Calculated properties

formula & space group & method & width of the fully spin-polarized energy window below the VBM [eV] & energy of the other spin channel's band edge above the conduction band minimum [eV] \\
\hline
triclinic C₁₂H₂₄Cl₂N₄NiO₁₈Sr₂ & P1̄, triclinic & r2SCAN+U+rVV10 & 0.43 & 0.02 \\
rhombohedral K₂EuNb₆F₁₈ & R3̄, rhombohedral & r²SCAN & 1.50 & 0.06 \\